Calculated properties

| Crystal | Space group | System | Functional | Specific surface energy [J/m2] |
|---|---|---|---|---|
| TiSnO4 | Cmm2 | (100) surface | r²SCAN | 1.2 |